Mg2MnAl3S8 (R-3m) | r²SCAN | d(log moment)/d(log volume) 0.39 | bulk modulus under hydrostatic loading 84.3 GPa
Sc3Co3RuPd2In3 (Imm2) | r²SCAN | theoretical density 8.23 g/cc | formation energy ΔEcp relative to the most competing phases 61 meV/atom | cohesive energy 4.47 eV/atom | density of states at the Fermi level 0.35 per eV per atom
In2Ga3P4Sb (R3m), +1.6% biaxial strain in the (0001) plane, other dimensions held | r²SCAN | average nearest-neighbor distance 2.464 Å | shortest In–neighbor distance in the first coordination shell 2.552 Å | maximum distance from In to its first-shell neighbors 2.576 Å
C12H8Br2GeN2 (C2/c) | r2SCAN+rVV10 | NN H–C separation 1.08 Å | NN N–C separation 1.33 Å | smallest carbon–carbon separation d_min 1.36 Å | NN N–Ge separation 2.10 Å | NN Ge–Br separation 2.75 Å